* Y2CoIr2Rh (C2/m): r2SCAN volume of the unit cell 203.6 Å³, number of formula units Z 2
* NbIr2 (#2): r2SCAN volume of the unit cell (Z = 2) 92.23 Å³